First-principles data

HSE06 + SOC gives free holes in Tl3NbS4 in I-43m a highest power factor normalised by the relaxation time at 300 K of 26 ×10¹⁰ W/(m K² s), a highest power factor normalised by the relaxation time at 600 K of 45 ×10¹⁰ W/(m K² s) and a highest power factor normalised by the relaxation time at 900 K of 54 ×10¹⁰ W/(m K² s). r²SCAN predicts that Pb3Ga3Ge2SbO14 in P321 has a ratio of bulk modulus to shear modulus of 2.42, a P-wave velocity VP of 4.70 km s⁻¹, a transverse sound velocity of 2.43 km s⁻¹, a Debye velocity of 2.72 km s⁻¹, a ΘD of 337 K and a minimum phonon thermal conductivity of 0.92 W/m·K. r²SCAN predicts that SrLa5F17 in P1 (remark: signs depend on the cell's orientation) has a piezo constant e11 of -0.15 C/m², a piezo constant e12 of 0.29 C/m², a piezo constant e13 of 0.09 C/m², a piezo constant e14 of -0.18 C/m², a piezo constant e15 of -0.26 C/m² and a piezo constant e16 of 0.05 C/m². r²SCAN predicts that Zr8C4ON3 in R-3m has a real permittivity ε′ at 633 nm of -5.4 and an imaginary relative permittivity (2nk) at 633 nm of 4.5. r2SCAN+rVV10 shifted to the HSE06 gap gives C12H11ClN2O8 in C2/c a refractive index extrapolated to infinite wavelength of 1.69, a high-frequency dielectric constant of 2.87, a n(589 nm) of 1.72, a long-wavelength refractive-index anisotropy of 0.299, an optical birefringence at 589 nm of 0.326 and an Abbe number (νd) of 32. HSE06 predicts that Pt3Ni2Au in P4/mmm (under 2.5 GPa) (remark: doubtful) has a wavenumber of the lowest-lying optical phonon at the Brillouin zone centre (negative if imaginary) of -302.1 cm-1. PET-OMAD-S (machine-learned potential) gives Ta6WMo5 in Immm (remark: without LO-TO splitting) a maximum zone-center phonon frequency (no LO-TO splitting) of 226 cm-1. r²SCAN gives Mg8RuIn2 in Immm a lightness (L*) of 84, a redness (a*) of -1, a yellowness (b*) of -3 and a CIELAB chroma of 3.